formula  space group  case  experiment  method  remark  result
As2Mo  C2/m, monoclinic  initial space group C2/m  -  PET-OMAD-S (machine-learned potential)  -  energy of formation -0.32 eV per atom
TaVFe4  F-43m  neutral Ta-on-V antisite, 24-atom cell  -  DFT-PBEsol  doubtful  density of states within about 0.4 eV of the Fermi level 1.359 states/eV per atom; spin polarisation near the Fermi level -3.49 %; net spin moment of the cell 10.64 μB; largest spin moment on one atom 0.952 μB
ReRh2  Cmcm, orthorhombic  ε_biax = -2% in the (010) plane  -  DFT-r2SCAN  -  lowest optical phonon at the zone centre (negative if imaginary) 98.42 cm⁻¹
GaNaSn7  P31, trigonal  -  -  r2SCAN+rVV10  -  bulk modulus 42 GPa
I3OW  C2/m, monoclinic  with the lattice vectors of WOBr3  -  r2SCAN+rVV10  -  density of states within about 0.2 eV of the Fermi level 0.649 states/eV per atom
Co4Ga3Ge  P4/mmm, tetragonal  (110) facet, terminated by Co4Ga3Ge over Co4Ga3Ge  -  DFT-r2SCAN  -  surface energy 1.37 J/m²
AgIn3P2Te2  P-4m2, tetragonal  Te monovacancy, optimal growth conditions for forming the defect  -  r2SCAN+rVV10 with HSE06 band edges  -  formation energy with Fermi level at valence band top (charge 0) 1.18 eV; formation energy with Fermi level at valence band top (charge -2) 2.93 eV
MgO6PdPt2  Cmmm, orthorhombic  Er substituting for Pd, in equilibrium with the competing phases the host would decompose into  -  r2SCAN with HSE06 band edges  further charges may be stable  formation energy with Fermi level in mid gap 3.39 eV
C5H7Br2ClN2O  P21/c, monoclinic  -  -  r2SCAN+rVV10  -  mean Bader charge (C) 0.33 e; mean Bader charge (H) 0.43 e; mean Bader charge (O) -1.24 e; mean Bader charge (N) -1.34 e; mean Bader charge (Br) -0.01 e; mean Bader charge (Cl) -0.75 e
Ba3N8O6P6  P-3, trigonal  Ba monovacancy, 1a site at (0, 0, 0)  -  r2SCAN with HSE06 band edges  further charges may be stable  zero phonon line (electron capture at charge -1) 5.06 eV; relaxation energy (electron capture at charge -1) 1.03 eV; mean phonon energy (electron capture at charge -1) 87 meV; lower bound on the Huang Rhys factor (electron capture at charge -1) 11.8; classical barrier to nonradiative capture (electron capture at charge -1) 3.93 eV; emission peak if radiative (electron capture at charge -1) 4.03 eV
PdMoO4  P2/c  -  -  PET-OMat-S (machine-learned potential)  -  shear modulus (Hill average) 40.47 GPa; Young's modulus (Hill average) 108.6 GPa; Poisson's ratio (Hill average) 0.341; longitudinal speed of sound in a polycrystal 5.204 km/s; transverse speed of sound in a polycrystal 2.555 km/s; elastic Debye temperature 374.3 K
MnCmO3  Pnma, orthorhombic  -  -  r2SCAN+U  -  energy above hull 0.0 meV/atom; density 9.72 g/cm³; net moment 3 μB per formula unit; formation energy with spin-orbit coupling -2.874 eV/atom
O11Rb2Sb4  C2/m, monoclinic  -  -  DFT-r2SCAN  -  bulk modulus 83 GPa
GaPt10Y2Zn3  Amm2, orthorhombic  -  -  DFT-r2SCAN  -  volume 15.8 Å³ per atom
InTe5Y6  C2/m, monoclinic  -  -  r2SCAN+rVV10  -  permittivity at 633 nm (ε1) 2.5; permittivity at 633 nm (ε2) 9.4
O11PbTe5  C2/c, monoclinic  -  -  r2SCAN shifted to the HSE06 gap  -  onset of direct absorption at 1 per μm 4.36 eV; calculated onset above band gap 0.00 eV; onset of direct absorption at 10 per μm 4.69 eV; direct absorption at 589 nm 0.00 per μm; efficiency of an ideal solar cell 0.5 μm thick by direct absorption 0.0 %
Al2Au3Sr  Pnma, orthorhombic  aluminum–gold anti-site defect pair, charge: 0  -  DFT-r2SCAN  -  energy to exchange two nearby atoms 0.83 eV
P42/nmc ZrO2(001)/P4/nmm LaOF(001)  -  -  -  r2SCAN+rVV10 with HSE06 band edges  -  valence offset (film less substrate) -0.90 eV; conduction offset (film less substrate) -1.60 eV
AlInP2  Pmn21  -  Al0.5In0.5P (alloy, F-43m): smallest direct gap = 2.61 eV (film, 6e+17 carriers per cm³, p-type cladding layer in laser structure, photoreflectance)  DFT-HSE06  -  calculated smallest direct gap 2.295 eV
AsCrSe  P213, cubic  neutral H at an interstitial site, 24-atom supercell  -  DFT-HSE06  -  largest shift of a host atom 0.103 Å
alpha-Bi2O3  P21/c, monoclinic  -  band gap = 2.8 eV (α, monoclinic)  GW (G₀W₀@PBEsol)  -  calculated band gap 3.09 eV
B-type O3Sc2  -  n-type carriers  -  HSE06 + SOC  -  Seebeck coefficient at 900 K (doping 1e+18 per cm³) -741 μV/K; Seebeck coefficient at 900 K (doping 1e+19 per cm³) -542 μV/K; Seebeck coefficient at 900 K (doping 1e+20 per cm³) -347 μV/K; Seebeck coefficient at 900 K (doping 1e+21 per cm³) -167 μV/K
O8V3Zn2  P1, triclinic  -  -  r2SCAN+U  -  mean phonon frequency (Zn) 180 cm-1; mean phonon frequency (V) 303 cm-1; mean phonon frequency (O) 461 cm-1
Al8Fe3Ru4  R-3m, rhombohedral  -  -  DFT-r2SCAN  -  energy of formation -0.47 eV per atom
MgO3Sn  Cmcm, orthorhombic  -  -  DFT-PBEsol  -  mean electronic relative permittivity 4.257; long-wavelength refractive index (mean over directions) 2.063
CoIrNi2  P2/m, monoclinic  -  -  DFT-r2SCAN  metallic, and in good metals electrons carry most of the heat  bulk over shear modulus 2.03; longitudinal sound speed 5.59 km/s; transverse sound speed 3.05 km/s; mean sound speed 3.40 km/s; Debye temperature 445 K; minimum lattice thermal conductivity 1.3 W/(m K)
MnPo3Th  Cmcm, orthorhombic  -  -  r2SCAN+rVV10  -  volume 32.0 Å³ per atom
HgP2  Pna21  +1.5% uniaxial strain along [001], other dimensions held  -  DFT-HSE06  -  calculated smallest direct gap 2.021 eV
CdGdPd  P-62m, hexagonal  -  -  DFT-r2SCAN  -  permittivity at 633 nm (ε1) -4.9; permittivity at 633 nm (ε2) 16
GeO4Ti  P21/c, monoclinic  N substituting for O, Wyckoff position 4e at (0.35, 0.7, 0.66)  -  r2SCAN with HSE06 band edges  -  zero phonon line (hole capture at charge -1) 1.73 eV; relaxation energy (hole capture at charge -1) 1.07 eV; mean phonon energy (hole capture at charge -1) 58 meV; lower bound on the Huang Rhys factor (hole capture at charge -1) 18.4; classical barrier to nonradiative capture (hole capture at charge -1) 0.10 eV; emission peak if radiative (hole capture at charge -1) 0.67 eV
La3OZn  Imma, orthorhombic  -  -  r2SCAN+rVV10  -  energy of formation -1.38 eV per atom
Bi  Cmcm, orthorhombic  -  -  r2SCAN+rVV10  -  energy of formation 0.07 eV per atom